DFT results

Q: What does SevenNet-0 (machine-learned potential) give for the Cl$_{S}$ defect (site 3 of 5) in ordered Cd$_{0.8}$Hg$_{0.2}$S (Cm, monoclinic) (1 in 15)?
A: The ΔE$_{sub}$ is -0.8 eV.

Q: What does DFT-PBE give for the Mg$_{Al}$ defect (next to 4 N) in Al$_{2}$Ga$_{2}$N$_{3}$As (P3m1, trigonal) (1 in 8)?
A: The ΔE$_{sub}$ is -0.4 eV.

Q: What does PET-OMat-S (machine-learned potential) give for the S$_{Se}$ defect in chromium nickel selenide (CrNiSe$_{2}$) (P$\bar{3}$m1, trigonal) (1 in 18)?
A: The ΔE$_{sub}$ is -0.3 eV.

Task: estimate the DFT (r2SCAN) result for the Zn$_{Al}$ defect in Sc-Al compound ScAl (R$\bar{3}$m, rhombohedral) (under +4.5% of biaxial strain in the (111) plane, 1 in 16).
Answer: ΔE$_{sub}$ 0.1 eV

Q: What does r2SCAN+rVV10 give for P substituting for Se (2-fold site) in Sb2Se3 (Pnma) (1 in 24) (remark: doubtful: it includes the strain energy of another functional's geometry)?
A: The ΔE$_{sub}$ is 1.7 eV.

Task: estimate the rev-vdW-DF2 result for Mo substituting for Re in ReRu3 (P63/mmc) (1 in 6) (remark: doubtful: it includes the strain energy of another functional's geometry).
Answer: ΔE$_{sub}$ 0.0 eV

Task: estimate the DFT (LDA) result for the Cl$_{O}$ defect (site 2 of 6) in magnesium zinc oxide (MgZn$_{5}$O$_{6}$) (P3m1, trigonal) (1 in 18) (remark: doubtful: it includes the strain energy of another functional's geometry).
Answer: ΔE$_{sub}$ 2.7 eV

Q: What does DFT-PBE give for the Sn$_{Hf}$ defect in t-hafnium oxide (under +0.75% of biaxial strain in the (001) plane, 1 in 8) (remark: doubtful)?
A: The ΔE$_{sub}$ is 6.1 eV.

Q: What does DFT-PBEsol give for the C$_{F}$ defect in tantalum fluoride (Ta$_{2}$F) (Fmmm, orthorhombic) (1 in 12)?
A: The ΔE$_{sub}$ is 5.2 eV.

Task: estimate the DFT (r2SCAN) result for P substituting for S (site 4 of 4) in IrS2 (Pnma) (1 in 32) (remark: doubtful: it includes the strain energy of another functional's geometry).
Answer: ΔE$_{sub}$ 0.7 eV

Q: What does DFT (LDA) give for the As$_{O}$ defect (7-fold site) in cesium rubidium tantalum oxide (Cs$_{2}$RbTaO$_{8}$) (I$\bar{4}$2m, tetragonal) (1 in 16)?
A: The ΔE$_{sub}$ is 2.6 eV.